Within r²SCAN, the Mn-Ni-Au compound MnNi2Au [P4/mmm] (remark: metallic, and in good metals electrons carry most of the heat) is found to have a K/G of 2.09, a vl of 4.87 km/s, a S-wave velocity VS of 2.63 km/s, an average sound velocity of 2.94 km/s, a ΘD of 371 K and a minimal lattice thermal conductivity (k_min) of 1.0 W/m-K.

A-site-ordered perovskite YCu3Mn4O12 [Im-3] was studied in r2SCAN+U (remark: metallic, and in good metals electrons carry most of the heat), where its K/G equals 2.04, its vl equals 7.79 km/s, its S-wave velocity VS equals 4.24 km/s, its average sound velocity equals 4.73 km/s, its ΘD equals 664 K and its minimal lattice thermal conductivity (k_min) equals 2.0 W/m-K.

LaRh2GaSi [P4/nmm] was studied in r²SCAN (remark: metallic, and in good metals electrons carry most of the heat), where its K/G equals 3.39, its vl equals 4.90 km/s, its S-wave velocity VS equals 2.26 km/s, its average sound velocity equals 2.54 km/s, its ΘD equals 288 K and its minimal lattice thermal conductivity (k_min) equals 0.76 W/m-K.

Within r²SCAN, the Mg-Ta-Ir compound Mg2TaIr3 [Cmmm] (remark: metallic, and in good metals electrons carry most of the heat) is found to have a K/G of 1.95, a vl of 4.70 km/s, a S-wave velocity VS of 2.59 km/s, an average sound velocity of 2.89 km/s, a ΘD of 347 K and a minimal lattice thermal conductivity (k_min) of 0.89 W/m-K.

Within r²SCAN, YAgS2 [Pnma] is found to have a K/G of 2.38, a vl of 4.46 km/s, a S-wave velocity VS of 2.32 km/s, an average sound velocity of 2.59 km/s, a ΘD of 272 K and a minimal lattice thermal conductivity (k_min) of 0.63 W/m-K.

orthorhombic zirconium tungsten phosphate was studied in r²SCAN, where its K/G equals 1.84, its vl equals 5.51 km/s, its S-wave velocity VS equals 3.09 km/s, its average sound velocity equals 3.44 km/s, its ΘD equals 408 K and its minimal lattice thermal conductivity (k_min) equals 1.0 W/m-K.

the W-Mo-Al compound WMo4Al [C2/m] was studied in r²SCAN (remark: metallic, and in good metals electrons carry most of the heat), where its K/G equals 2.08, its vl equals 6.13 km/s, its S-wave velocity VS equals 3.32 km/s, its average sound velocity equals 3.70 km/s, its ΘD equals 442 K and its minimal lattice thermal conductivity (k_min) equals 1.1 W/m-K.

Zr4PtSi [P4/mcc] was studied in r²SCAN (remark: metallic, and in good metals electrons carry most of the heat), where its K/G equals 2.83, its vl equals 4.97 km/s, its S-wave velocity VS equals 2.44 km/s, its average sound velocity equals 2.74 km/s, its ΘD equals 301 K and its minimal lattice thermal conductivity (k_min) equals 0.75 W/m-K.

Within r2SCAN+rVV10, C4H8Cl3MoO2 [P-1] is found to have a K/G of 1.78, a vl of 3.23 km/s, a S-wave velocity VS of 1.83 km/s, an average sound velocity of 2.03 km/s, a ΘD of 266 K and a minimal lattice thermal conductivity (k_min) of 0.74 W/m-K.

Within r²SCAN, the plutonium ruthenium boride PuRuB4 [Cmmm] (remark: metallic, and in good metals electrons carry most of the heat) is found to have a K/G of 1.19, a vl of 6.83 km/s, a S-wave velocity VS of 4.30 km/s, an average sound velocity of 4.73 km/s, a ΘD of 648 K and a minimal lattice thermal conductivity (k_min) of 1.8 W/m-K.

Within r²SCAN, Sc4SnGeN2 [P-6m2] (remark: metallic, and in good metals electrons carry most of the heat) is found to have a K/G of 1.47, a vl of 6.78 km/s, a S-wave velocity VS of 4.05 km/s, an average sound velocity of 4.48 km/s, a ΘD of 528 K and a minimal lattice thermal conductivity (k_min) of 1.3 W/m-K.

Within r2SCAN+rVV10, C14H18Cl2N2O2 [P-1] is found to have a K/G of 2.02, a vl of 4.26 km/s, a S-wave velocity VS of 2.33 km/s, an average sound velocity of 2.59 km/s, a ΘD of 370 K and a minimal lattice thermal conductivity (k_min) of 1.1 W/m-K.